Computed values

[r2SCAN meta-GGA] WMo2Si6 (C222): states at Fermi level with spin-orbit coupling = 0.007 per eV per atom
[r²SCAN+rVV10] RbCuPaSe3 (Cmcm): net moment = 0.00 μB/atom
[r²SCAN+rVV10] KBr (100) [Fm-3m]/Ca3VN3 (100) [Cmcm]: work of separation = 0.469 J/m², shortest distance across = 2.79 Å, interface dipole = 0.0196 eV
[r²SCAN+U] La2Ni2O5 (P4_2/m), for T = 300 K: median free path (heat carriers) = 76 nm, median speed (heat carriers) = 3.1 km/s, median lifetime (heat carriers) = 23 ps
[r²SCAN+rVV10] InAlS3 (P2_1/m): energy above hull = 96 meV/atom, cohesive energy = 4.04 eV/atom, density = 3.60 g/cm³
[r²SCAN+U] GaV2O4 (I4_1/amd): width of hyperbolic range = 0.65 eV, mean interband ε2 from 800 to 2500 nm = 0.19
[r²SCAN+rVV10 shifted to the HSE06 gap] PaOTeI (R3m): refractive index at long wavelengths = 3.48, electronic permittivity = 12.1, refractive index at 589 nm = 3.29, birefringence at long wavelengths = 0.153, birefringence at 589 nm = 0.201, onset of direct absorption at 1 per μm = 0.87 eV
[r2SCAN meta-GGA] RbPbScF6 (Imma): mean electron mass = 0.92 m_e
[HISS] NbCu (P4/mmm): lowest optical phonon at the zone centre (negative if imaginary) = 187.6 cm⁻¹
[r2SCAN meta-GGA] FeRh2Se4 (C2/m), at 300 K: frequency below which heat is carried in 100 nm grains (50%) = 68 cm-1, frequency below which heat is carried in 100 nm grains (90%) = 138 cm-1
[DFT (PBEsol)] MgHg5S6 (R32) (remark: doubtful: it relaxed to a cell whose proportions differ from the given one's by over 8%): lowest optical phonon at the zone centre (negative if imaginary) = -41.11 cm⁻¹
[r²SCAN+U] KMn2O4 (P-1): energy of formation = -1.97 eV/atom